When a Pr-on-Li antisite defect (Pr_{Li}) in LiPrO₂ (space group P2₁/c) is calculated with r2SCAN with HSE06 band edges (remark: further charges may be stable), the zero-phonon energy for hole capture at a centre of charge +1 is 4.02 eV, the Franck–Condon shift for hole capture at charge +1 is 0.88 eV, the mean phonon energy of the q → q + 1 hole-capture transition with q = +1 is 50 meV, the lower limit of the Huang-Rhys parameter for hole capture at q = +1 is 17.7, the classical activation barrier to radiationless hole capture at a centre of charge +1 is 2.79 eV and the luminescence peak if a centre of charge +1 captures a hole radiatively is 3.14 eV.

When N on S's site in Ag2InGaS4 (space group I-4) is calculated with r2SCAN with HSE06 band edges, the zero-phonon energy for electron capture at a centre of charge 0 is 1.07 eV, the lattice reorganization energy λ (e⁻ capture, initial q = 0) is 0.18 eV, the avg. phonon energy (e⁻ capture at q = 0) is 39 meV, the lower bound on the HR factor for electron capture at charge 0 is 4.7, the classical energy barrier to non-radiative electron capture by the defect in charge state 0 is 1.07 eV and the emission maximum assuming radiative electron capture by a center of charge 0 is 0.89 eV.

When As vacancy in K2AgAs3Se6 (space group P21/c) (site 4e at 0.39 0.17 0.51) is calculated with r2SCAN+rVV10 with HSE06 band edges (remark: further charges may be stable), the zero-phonon energy for electron capture at a centre of charge +1 is 1.23 eV and the classical energy barrier to non-radiative electron capture by the defect in charge state +1 is 0.05 eV.

We ran r2SCAN with HSE06 band edges on a N-site vacancy (V_{N}) in KC₃O₄N₃ (space group C2/m) (site 8j at 0.11 0.26 0.79) and found that its zero-phonon energy for hole capture at a centre of charge -1 is 1.26 eV, its Franck–Condon shift for hole capture at charge -1 is 0.45 eV, its mean phonon energy of the q → q + 1 hole-capture transition with q = -1 is 94 meV, its classical activation barrier to radiationless hole capture at a centre of charge -1 is 0.36 eV, its luminescence peak if a centre of charge -1 captures a hole radiatively is 0.81 eV and its free-to-bound emission linewidth at 300 K (hole capture in charge state -1) is 0.50 eV.

When As substituting for O (As_{O}) in cubic Dy₂O₃ is calculated with r2SCAN with HSE06 band edges (remark: further charges may be stable), the zero-phonon energy for hole capture at a centre of charge -1 is 3.36 eV, the Franck–Condon shift for hole capture at charge -1 is 0.98 eV, the mean phonon energy of the q → q + 1 hole-capture transition with q = -1 is 49 meV, the lower limit of the Huang-Rhys parameter for hole capture at q = -1 is 20.1, the classical activation barrier to radiationless hole capture at a centre of charge -1 is 1.46 eV and the luminescence peak if a centre of charge -1 captures a hole radiatively is 2.39 eV.

We ran HSE06 on Bi substituting for Ga (Bi_{Ga}) in beta-Ga₂O₃ (site 4i at 0.34 0 0.19) (remark: further charges may be stable) and found that its zero-phonon energy for electron capture at a centre of charge +1 is 2.19 eV, its lattice reorganization energy λ (e⁻ capture, initial q = +1) is 0.98 eV, its avg. phonon energy (e⁻ capture at q = +1) is 75 meV, its lower bound on the HR factor for electron capture at charge +1 is 13.0, its classical energy barrier to non-radiative electron capture by the defect in charge state +1 is 0.37 eV and its emission maximum assuming radiative electron capture by a center of charge +1 is 1.21 eV.

When F on Te's site in BaAgTeF (space group P4/nmm) is calculated with r2SCAN+rVV10 with HSE06 band edges (remark: further charges may be stable), the zero-phonon energy for electron capture at a centre of charge +1 is 1.67 eV, the lattice reorganization energy λ (e⁻ capture, initial q = +1) is 1.06 eV, the avg. phonon energy (e⁻ capture at q = +1) is 6 meV and the lower bound on the HR factor for electron capture at charge +1 is 164.9.

We ran r2SCAN+rVV10 with HSE06 band edges on S substituting for P (S_{P}) in Sr₃ScP₃ (space group P2₁/c) (site 4e at 0.38 0.08 0.66) (remark: further charges may be stable) and found that its zero-phonon energy for hole capture at a centre of charge 0 is 1.98 eV, its Franck–Condon shift for hole capture at charge 0 is 0.20 eV, its mean phonon energy of the q → q + 1 hole-capture transition with q = 0 is 32 meV, its lower limit of the Huang-Rhys parameter for hole capture at q = 0 is 6.3, its classical activation barrier to radiationless hole capture at a centre of charge 0 is 4.00 eV and its luminescence peak if a centre of charge 0 captures a hole radiatively is 1.79 eV.